Calculated properties

Q: What does r²SCAN+rVV10 give for YPtI (space group R-3m, #166)?
A: The magnetic moment is 0.00 μB/formula unit.

Task: estimate the r²SCAN+U result for RbSrMnO4 (space group P212121, #19).
Answer: magnetic moment 2.00 μB/formula unit

Task: estimate the r2SCAN meta-GGA result for Fe3Ru5Co2Ni4 (space group Amm2, #38) (remark: another spin order may be lower).
Answer: magnetic moment 16.22 μB/formula unit

Task: estimate the optB86b-vdW result for Ac2C2I (space group C2/c, #15).
Answer: magnetic moment 0.00 μB/formula unit

Task: estimate the r2SCAN meta-GGA result for NaMnI4 (space group Cc, #9).
Answer: magnetic moment 4.00 μB/formula unit

Task: estimate the HSE06 hybrid DFT result for NaInSi2P4 (space group I-4, #82).
Answer: magnetic moment 0.00 μB/formula unit

Task: estimate the r2SCAN meta-GGA result for CaGa2Se4 (space group Cccm).
Answer: magnetic moment 0.00 μB/formula unit

Task: estimate the r²SCAN+rVV10 result for CdSnSbP (space group Cc).
Answer: magnetic moment 0.00 μB/formula unit

Q: What does r2SCAN meta-GGA give for Mn3VO4F3 (space group R3, #146)?
A: The magnetic moment is 0.00 μB/formula unit.

Task: estimate the r2SCAN meta-GGA result for Fe7RhN2 (space group Fm-3m, #225).
Answer: magnetic moment 20.08 μB/formula unit

Task: estimate the r2SCAN meta-GGA result for ScNi3Si2 (space group Pmmn, #59).
Answer: magnetic moment 0.00 μB/formula unit

Task: estimate the r2SCAN meta-GGA result for MnPdZnGa (space group F-43m, #216).
Answer: magnetic moment 4.0 μB/formula unit